First-principles data

r2SCAN gives Si2B2O7 (C2) a calculated density of 2.62 g cm⁻³, an energy relative to competing phases of 23 meV per atom and an atomization energy per atom of 6.56 eV atom⁻¹.